According to r2SCAN with spin–orbit coupling, Ga4GeSb2Te (#121) has a valence split off energy of 0.61 eV, a valence spin splitting of 0.00 meV, a valence spin splitting coefficient α of 0.07 eV Å, a conduction spin splitting of 0.00 meV and a conduction spin splitting coefficient α of 0.08 eV Å.
According to r2SCAN with spin–orbit coupling, Rb2KIrO6 (#225) has a valence split off energy of 0.019 eV, a valence spin splitting of 0.00 meV, a valence spin splitting coefficient α of 0.00 eV Å, a conduction spin splitting of 0.00 meV and a conduction spin splitting coefficient α of 0.00 eV Å.
According to r2SCAN with spin–orbit coupling, GaAl2Sb3 (#9) has a valence split off energy of 0.67 eV, a valence spin splitting of 0.00 meV, a conduction spin splitting of 8 meV and a conduction spin splitting coefficient α of 0.42 eV Å.
According to r2SCAN with spin–orbit coupling, CsScS2 (#166) has a valence split off energy of 0.11 eV, a valence spin splitting of 0.00 meV, a valence spin splitting coefficient α of 0.00 eV Å, a conduction spin splitting of 0.00 meV and a conduction spin splitting coefficient α of 0.00 eV Å.
According to r2SCAN with spin–orbit coupling, cubic perovskite caesium calcium fluoride (#221) has a valence split off energy of 0.031 eV, a valence spin splitting of 0.00 meV, a valence spin splitting coefficient α of 0.00 eV Å, a conduction spin splitting of 0.00 meV and a conduction spin splitting coefficient α of 0.00 eV Å.
At the r2SCAN with spin–orbit coupling level, vacancy-ordered double perovskite potassium hexabromostannate(IV) (#225) shows a valence split off energy of 0.32 eV, a valence spin splitting of 0.00 meV, a valence spin splitting coefficient α of 0.00 eV Å, a conduction spin splitting of 0.00 meV and a conduction spin splitting coefficient α of 0.00 eV Å.
According to r2SCAN with spin–orbit coupling, Sc2Te3 (scandium sesquitelluride) (#148) has a valence split off energy of 0.96 eV, a valence spin splitting of 0.00 meV, a valence spin splitting coefficient α of 0.00 eV Å, a conduction spin splitting of 0.00 meV and a conduction spin splitting coefficient α of 0.00 eV Å.
At the r2SCAN with spin–orbit coupling level, Cs2CeCl6 (Fm-3m) shows a valence split off energy of 0.064 eV, a valence spin splitting of 0.00 meV, a valence spin splitting coefficient α of 0.00 eV Å, a conduction spin splitting of 0.00 meV and a conduction spin splitting coefficient α of 0.00 eV Å.
At the r2SCAN with spin–orbit coupling level, NaSr2LaSe4 (#10) shows a valence split off energy of 0.35 eV, a valence spin splitting of 0.00 meV, a valence spin splitting coefficient α of 0.00 eV Å, a conduction spin splitting of 0.00 meV and a conduction spin splitting coefficient α of 0.00 eV Å.
At the r2SCAN with spin–orbit coupling level, CdZn2Se3 (#9) shows a valence split off energy of 0.36 eV, a valence spin splitting of 0.00 meV and a conduction spin splitting of 0.00 meV.
At the r2SCAN with spin–orbit coupling level, NbFeOsAl (#216) shows a valence split off energy of 0.006 eV, a valence spin splitting of 3 meV and a conduction spin splitting of 0.00 meV.
At the r2SCAN with spin–orbit coupling level, ordered Ba0.25Sr0.5Ca0.25S (#10) shows a valence split off energy of 0.13 eV, a valence spin splitting of 0.00 meV, a valence spin splitting coefficient α of 0.00 eV Å, a conduction spin splitting of 0.00 meV and a conduction spin splitting coefficient α of 0.00 eV Å.